First-principles data

tetragonal NbTiSi in P4/mbm, #127 by r2SCAN meta-GGA → total spin moment 0.00 μB/formula unit
tetragonal V4Ca4Na5O16F in I-4, #82 by r2SCAN meta-GGA → magnetic moment 0.00 μB/formula unit
KCu3Ni3Sc(P2O7)4 in P1 by r²SCAN+U → total magnetic moment per formula unit 1.00 μ_B
tetragonal Pd2CrV5 in P-4m2, #115 by r2SCAN meta-GGA (remark: doubtful) → total magnetic moment 0.07 μB/formula unit
triclinic RuSnBaO5 in P-1, #2 by r2SCAN meta-GGA → total magnetic moment per formula unit 0.00 μ_B
monoclinic Sb4Te in C2/m, #12 by r²SCAN+D4 → net moment 0.00 μB/formula unit
tetragonal AlInMnSe4 in I-4, #82 by r²SCAN+rVV10 → total magnetic moment per formula unit 0.00 μB
tetragonal Co2CaAs2 in P4/nmm, #129 by r2SCAN meta-GGA (remark: other calculations of this phase find no net moment) → magnetic moment per formula unit 0.71 μB
hexagonal Mn2SeTe in P-6m2, #187 by HSE06 hybrid DFT → magnetic moment 0.00 μB/formula unit
Mn2NiPtS4O16 in C2/m by GGA-PBEsol (remark: another spin order may be lower) → magnetic moment 10.00 μB/formula unit
monoclinic V2LuO6 in C2/m, #12 by HSE06 hybrid DFT → magnetic moment 0.00 μB/formula unit
MgZn3S4 in P-43m by r²SCANh → magnetic moment 0.00 μB per formula unit
hexagonal GaBeHf in P6_3/mmc, #194 by r2SCAN meta-GGA → total magnetic moment per formula unit 0.00 μB
monoclinic MnCu2BaCl8 in C2/m, #12 by r²SCAN+U+rVV10 → magnetic moment per formula unit 3.0 μB
triclinic NbGe3 in P-1, #2 by r2SCAN meta-GGA → magnetic moment 0.00 μB/formula unit
orthorhombic CrBaS2 in Cmcm, #63 by GGA-PBE → magnetic moment 0.00 μB per formula unit
trigonal SnPbZr2Hf4B10 in P3m1, #156 by r2SCAN meta-GGA → total magnetic moment 0.00 μB/formula unit
trigonal Rh2Ru9CrLa3As36 in P-3, #147 by r2SCAN meta-GGA (remark: the magnetic order is undecided) → total spin moment 2.88 μB per formula unit
KScZr2O2N2 in P63mc by r2SCAN meta-GGA → net magnetic moment 0.00 μB per formula unit
monoclinic FeCuNaF6 in Pc, #7 by r²SCAN+U → magnetic moment 4.00 μB/formula unit
Tb2FeSi2 in C2/m by r²SCAN+rVV10 (remark: 4f moments left out) → net magnetic moment 0.00 μB per formula unit
NH4Cu(HSeO3)2Cl in Pnma by r²SCAN+U → magnetic moment 0.00 μB/formula unit
hexagonal Zr2SiB2 in P-6m2, #187 by GGA-PBE → net moment per formula unit 0.00 μB
orthorhombic ThLiF5 in P2_12_12_1, #19 by r2SCAN meta-GGA → magnetic moment 0.00 μB/formula unit